Ti5ZnGa3 (P63/mcm) was studied in DFT-r2SCAN, where its heat of formation equals -0.46 eV per atom.
Within DFT-r2SCAN, Ag2 Cu1 La2 (Amm2, no. 38) is found to have an unscreened Drude plasma energy of 3.86 eV, a minimum unscreened ħω_p over polarizations of 3.62 eV, an energy of the lowest-lying plasmon of 10.88 eV, a negative of the ratio of the real to the imaginary part of the permittivity at 633 nm of 0.93, a solar absorptivity of the opaque material of 35 % and a fraction of daylight transmitted by a 10-nm-thick film of 43 %.
Within DFT-r2SCAN, Y3MgAlS7 (P63) is found to have a hull distance of 18 meV per atom, an E_coh per atom of 5.23 eV per atom and a D_calc of 3.59 g cm⁻³.
La2PdCu3Sb4 (P-4m2) was studied in DFT-r2SCAN, where its volume-normalised absorption cross-section of a small spherical particle in water over 400–700 nm equals 15 μm²/μm³ and its volume-normalised absorption cross-section of a small spherical particle in water over 700–1350 nm equals 4.9 μm²/μm³.